compound & symmetry & functional & remark & result \\
\hline
SnZrPb$_2$O$_6$ & P4/mmm, tetragonal & LDA & - & volume of the conventional unit cell 133.8 Å³; number of formula units Z 1; volume per atom 13.38 Å³ \\
GaPtSi$_2$ & Cmcm, orthorhombic & r2SCAN & - & volume of the unit cell 306.6 Å³; number of formula units Z 4 \\
In$_2$Ga$_5$P$_3$Bi$_4$ & R3m, rhombohedral & PBEsol & - & conventional cell volume (hexagonal axes) 1177 Å³; number of atoms in the cell 42; volume per atom 28.03 Å³ \\
AlPt$_2$Mg & P4/mmm, tetragonal & SevenNet-l3i5 (machine-learned potential) & - & unit-cell volume (Z = 1) 61.12 Å³; volume per atom 15.28 Å³ \\
Zn$_4$CdO$_5$ & Immm, orthorhombic & PBEsol & - & unit-cell volume 207.3 Å³; number of formula units Z 2 \\
GaCo$_{35}$Y$_{11}$CeB$_{24}$ & Amm2, orthorhombic & r2SCAN & - & unit-cell volume (Z = 2) 1562 Å³ \\
NaFeF3 & Cmcm & PBE & - & unit cell volume 245.4 Å³; number of formula units Z 4 \\
Ni & I4/mmm & EAM (force field) & - & unit cell volume 22.32 Å³; number of atoms in the cell 2; volume per atom 11.16 Å³ \\
CuNi$_6$Pt & P4/mmm, tetragonal & HSE06 & - & unit-cell volume (Z = 1) 96.77 Å³ \\
Sc$_2$AsP & P6$_3$/mmc, hexagonal & r2SCAN & - & volume of the unit cell 159.4 Å³; number of formula units Z 2 \\
AlCuRh & Fmmm, orthorhombic & N12 & doubtful: it relaxed to a cell whose proportions differ from the given one's by over 8% & volume of the conventional unit cell (24 atoms) 352.9 Å³; volume per atom 14.71 Å³ \\
Al$_2$LuYO$_6$ & P-3m1, trigonal & SevenNet-l3i5 (machine-learned potential) & - & unit-cell volume (10 atoms) 117.5 Å³ \\
ScAuTe$_2$ & P4/mmm, tetragonal & PET-MAD-S 1.6 (machine-learned potential) & - & unit-cell volume (Z = 1) 92.30 Å³; volume per atom 23.07 Å³ \\
Nb4XeF22 & P1 & r²SCAN+rVV10 & - & cell volume V 412.3 Å³; number of formula units Z 1 \\
MgBaAsCl & P4/nmm, tetragonal & PBEsol & - & unit cell volume 213.0 Å³; number of atoms in the cell 8 \\
InGa3P2As2 & Cm & LDA & - & unit-cell volume 359.2 Å³; number of formula units Z 2 \\
CuPd$_2$Pt & Cmmm, orthorhombic & HISS & - & cell volume V 113.9 Å³; number of atoms in the cell 8 \\
SnGe & P63mc & PBEsol & - & unit cell volume 116.5 Å³; number of formula units Z 2 \\
K$_3$Cl$_2$F$_5$ & P-3m1, trigonal & HSE06 & - & unit cell volume 222.6 Å³; number of formula units Z 1; volume per atom 22.26 Å³ \\
Al$_4$B$_6$O$_{15}$ & R3, rhombohedral & r2SCAN & - & volume of the conventional unit cell (hexagonal axes, 75 atoms) 734.2 Å³ \\
rock-salt scandium(III) nitride & Fm-3m, cubic & PBEsol & - & unit cell volume 89.07 Å³; number of formula units Z 4; volume per atom 11.13 Å³ \\
GaCl$_2$I & C2/m, monoclinic & optPBE-vdW & - & unit cell volume 564.6 Å³; number of atoms in the cell 16 \\
Cd3Zn3C2S2 & Cmm2 & PET-MAD-S 1.6 (machine-learned potential) & - & unit-cell volume 350.8 Å³; number of formula units Z 2 \\
Ga$_2$Ru$_2$La$_2$C & C2/m, monoclinic & r2SCAN & - & conventional cell volume (14 atoms) 279.9 Å³; volume per atom 19.99 Å³ \\